1. YIr2BeSi (I4mm): DFT (PBEsol) unit cell volume (10 atoms) 153.6 Å³, volume per atom 15.36 Å³
2. Au2SbTe (R3m): r2SCAN meta-GGA unit cell volume (hexagonal axes, 12 atoms) 287.2 Å³
3. YPt2Be2C (I4/mmm): r2SCAN meta-GGA conventional cell volume 169.2 Å³, number of atoms in the cell 12
4. SnGe2SeTe2 (P3m1): DFT-LDA unit-cell volume (6 atoms) 156.0 Å³
5. NaCaGaNF (P4/nmm): r2SCAN meta-GGA unit cell volume 147.2 Å³, number of atoms in the cell 10, volume per atom 14.72 Å³
6. TaNb2Al12 (Cm): r2SCAN meta-GGA cell volume V (Z = 2) 501.6 Å³
7. Na8LiTe (Cmcm): DFT (PBE) cell volume V 1360 Å³, number of formula units Z 4, volume per atom 33.99 Å³
8. FeCo2 (P-3m1): DFT (PBEsol) unit-cell volume 31.98 Å³, number of formula units Z 1, volume per atom 10.66 Å³
9. LaRu3Si2 (P6/mmm): SevenNet-l3i5 (machine-learned potential) volume of the conventional unit cell 101.7 Å³, number of atoms in the cell 6, volume per atom 16.95 Å³
10. SrTi3Ag5 (Pmma): r2SCAN meta-GGA conventional cell volume (Z = 8) 1443 Å³
11. Co4CuSe8 (F-43m): DFT (PBEsol) unit cell volume 930.6 Å³, number of formula units Z 4
12. SiTeS (C2): BEEF-vdW unit-cell volume (12 atoms) 424.9 Å³, volume per atom 35.41 Å³